First-principles data

Ti-Ta-Cr compound TiTaCr4 (F-43m) by r²SCAN → hull distance 50 meV/atom, cohesive energy 4.38 eV/atom, Fermi-level density of states 0.54 per eV per atom, unenhanced Sommerfeld coefficient γ 7.56 mJ/(mol K²), density ρ 9.00 g/cc, formation energy E_f calculated with spin–orbit coupling (SOC) 0.046 eV/atom
Ti6GaC3 (titanium gallium carbide) (P2_1/m) by r²SCAN → hull distance 106 meV/atom, cohesive energy 6.10 eV/atom, Fermi-level density of states 0.49 per eV per atom, unenhanced Sommerfeld coefficient γ 11.6 mJ/(mol K²), density ρ 4.97 g/cc
Sc6PTe3S2 (C2/m) by r²SCAN → hull distance 38 meV/atom, cohesive energy 5.03 eV/atom, Fermi-level density of states 0.41 per eV per atom, unenhanced Sommerfeld coefficient γ 11.5 mJ/(mol K²), density ρ 4.81 g/cc, formation energy E_f calculated with spin–orbit coupling (SOC) -1.669 eV/atom
Mg2Pd4InSb (magnesium palladium indium antimonide) (R-3m) by r²SCAN → hull distance 10 meV/atom, cohesive energy 3.75 eV/atom, Fermi-level density of states 0.33 per eV per atom, unenhanced Sommerfeld coefficient γ 6.16 mJ/(mol K²), density ρ 8.79 g/cc, formation energy E_f calculated with spin–orbit coupling (SOC) -0.649 eV/atom
Fe2HfSb (iron hafnium antimonide) (Fm-3m) by r²SCAN → hull distance 219 meV/atom, cohesive energy 4.65 eV/atom, Fermi-level density of states 0.29 per eV per atom, unenhanced Sommerfeld coefficient γ 2.76 mJ/(mol K²), density ρ 11.3 g/cc, formation energy E_f calculated with spin–orbit coupling (SOC) -0.092 eV/atom
NbW2Cr (F-43m) by r²SCAN → hull distance 129 meV/atom, cohesive energy 6.38 eV/atom, Fermi-level density of states 0.53 per eV per atom, unenhanced Sommerfeld coefficient γ 5.00 mJ/(mol K²), density ρ 13.89 g/cc, formation energy E_f calculated with spin–orbit coupling (SOC) 0.095 eV/atom
Sr3MgPt3 (Cmcm) by r²SCAN → hull distance 1 meV/atom, cohesive energy 4.30 eV/atom, Fermi-level density of states 0.40 per eV per atom, unenhanced Sommerfeld coefficient γ 6.58 mJ/(mol K²), density ρ 8.15 g/cc, formation energy E_f calculated with spin–orbit coupling (SOC) -0.818 eV/atom
Pu-Os compound Pu5Os3 (I4/mcm) by r²SCAN → hull distance 16 meV/atom, cohesive energy 5.21 eV/atom, Fermi-level density of states 1.59 per eV per atom, unenhanced Sommerfeld coefficient γ 30.00 mJ/(mol K²), density ρ 16.95 g/cc, formation energy E_f calculated with spin–orbit coupling (SOC) -0.179 eV/atom [experimental value: density = 17.48 g/cm³ (W5Si3 type, X-ray density)]
Au5Al (C2/m) by r²SCAN → hull distance 35 meV/atom, cohesive energy 3.59 eV/atom, Fermi-level density of states 0.27 per eV per atom, unenhanced Sommerfeld coefficient γ 3.84 mJ/(mol K²), density ρ 16.37 g/cc, formation energy E_f calculated with spin–orbit coupling (SOC) -0.147 eV/atom
NiPd5Se8 (F-43m) by r²SCAN → hull distance 44 meV/atom, cohesive energy 3.56 eV/atom, Fermi-level density of states 0.53 per eV per atom, unenhanced Sommerfeld coefficient γ 17.5 mJ/(mol K²), density ρ 7.14 g/cc
RuIrSb6 (ruthenium iridium antimonide) (C2/m) by r2SCAN+rVV10 → hull distance 43 meV/atom, cohesive energy 4.14 eV/atom, Fermi-level density of states 0.62 per eV per atom, unenhanced Sommerfeld coefficient γ 11.60 mJ/(mol K²), density ρ 8.48 g/cc, formation energy E_f calculated with spin–orbit coupling (SOC) -0.258 eV/atom
Y-Ru-Zn compound Y3Ru2Zn9 (Immm) by r²SCAN → hull distance 20 meV/atom, cohesive energy 3.08 eV/atom, Fermi-level density of states 0.61 per eV per atom, unenhanced Sommerfeld coefficient γ 20.0 mJ/(mol K²), density ρ 7.24 g/cc
YGa2Al (P4/mmm) by r²SCAN → hull distance 84 meV/atom, cohesive energy 3.84 eV/atom, Fermi-level density of states 0.40 per eV per atom, unenhanced Sommerfeld coefficient γ 3.76 mJ/(mol K²), density ρ 5.56 g/cc
Mg-Pd-Sn compound MgPd3Sn2 (C2/m) by r²SCAN → hull distance 95 meV/atom, cohesive energy 3.94 eV/atom, Fermi-level density of states 0.28 per eV per atom, unenhanced Sommerfeld coefficient γ 3.96 mJ/(mol K²), density ρ 8.54 g/cc, formation energy E_f calculated with spin–orbit coupling (SOC) -0.511 eV/atom
Mg-Fe-Zn compound Mg14FeZn (P-6m2) by r²SCAN → hull distance 88 meV/atom, cohesive energy 1.81 eV/atom, Fermi-level density of states 0.46 per eV per atom, unenhanced Sommerfeld coefficient γ 17.1 mJ/(mol K²), density ρ 2.29 g/cc
V-Au-Ga compound V2AuGa (P4/nmm) by r²SCAN → hull distance 54 meV/atom, cohesive energy 4.09 eV/atom, Fermi-level density of states 0.76 per eV per atom, unenhanced Sommerfeld coefficient γ 7.16 mJ/(mol K²), density ρ 10 g/cc, formation energy E_f calculated with spin–orbit coupling (SOC) -0.202 eV/atom
Sr-Sn-Bi compound SrSnBi (Cm) by r2SCAN+rVV10 → hull distance 65 meV/atom, cohesive energy 3.27 eV/atom, Fermi-level density of states 0.23 per eV per atom, unenhanced Sommerfeld coefficient γ 1.65 mJ/(mol K²), density ρ 6.87 g/cc, formation energy E_f calculated with spin–orbit coupling (SOC) -0.615 eV/atom
ZnSr2GeSi2 (P6_3/mmc) by r²SCAN → hull distance 43 meV/atom, cohesive energy 3.54 eV/atom, Fermi-level density of states 0.33 per eV per atom, unenhanced Sommerfeld coefficient γ 4.68 mJ/(mol K²), density ρ 4.30 g/cc
Hf3Ni (Pm-3n) by r²SCAN → hull distance 249 meV/atom, cohesive energy 5.94 eV/atom, Fermi-level density of states 1.25 per eV per atom, unenhanced Sommerfeld coefficient γ 11.80 mJ/(mol K²), density ρ 13.14 g/cc, formation energy E_f calculated with spin–orbit coupling (SOC) -0.002 eV/atom
Rh-Pt compound Rh2Pt (Pnma) by r²SCAN → hull distance 3 meV/atom, cohesive energy 5.54 eV/atom, Fermi-level density of states 1.51 per eV per atom, unenhanced Sommerfeld coefficient γ 10.68 mJ/(mol K²), density ρ 15.59 g/cc, formation energy E_f calculated with spin–orbit coupling (SOC) -0.028 eV/atom
BaAg2GaSe4 (barium silver gallium selenide) (I222) by r2SCAN+rVV10 → hull distance 10 meV/atom, cohesive energy 3.71 eV/atom, Fermi-level density of states 0.39 per eV per atom, unenhanced Sommerfeld coefficient γ 7.36 mJ/(mol K²), density ρ 6.04 g/cc
La-Co-Cu compound La2Co15Cu2 (R-3m) by r²SCAN → hull distance 55 meV/atom, cohesive energy 4.54 eV/atom, Fermi-level density of states 0.73 per eV per atom, unenhanced Sommerfeld coefficient γ 32.7 mJ/(mol K²), density ρ 8.41 g/cc
Hf-Rh-Au compound HfRhAu2 (Pmmn) by r²SCAN → hull distance 10 meV/atom, cohesive energy 5.29 eV/atom, Fermi-level density of states 0.46 per eV per atom, unenhanced Sommerfeld coefficient γ 4.36 mJ/(mol K²), density ρ 16.64 g/cc, formation energy E_f calculated with spin–orbit coupling (SOC) -0.650 eV/atom
Y-Pd-Sn compound YPd2Sn (P2_1/m) by r²SCAN → hull distance 25 meV/atom, cohesive energy 4.78 eV/atom, Fermi-level density of states 0.42 per eV per atom, unenhanced Sommerfeld coefficient γ 3.92 mJ/(mol K²), density ρ 8.93 g/cc, formation energy E_f calculated with spin–orbit coupling (SOC) -0.882 eV/atom